Computed values

With r²SCAN + SOC, we obtain for Ti5NbFe6 (space group Immm) a Nb orbital moment for magnetization along the b axis of -0.014 μ_B and an orbital moment μL of Nb for spins parallel to the c axis of -0.014 μ_B.
Calculations on Y2Co2Si (space group C2/c) with r²SCAN + SOC yield a Co orbital moment for magnetization along the b axis of 0.048 μ_B.
With r²SCAN + SOC, we obtain for Ta4Nb3Co6 (space group R-3m) a Co orbital moment for magnetization along the b axis of 0.073 μ_B and an orbital magnetic moment of cobalt with spins along [1 0.50 −0.21] of 0.063 μ_B.
With r²SCAN + SOC, we obtain for Ti2Co4Al3 (space group P-3m1) a local orbital moment on Ti for spin quantisation along the a axis of -0.008 μ_B.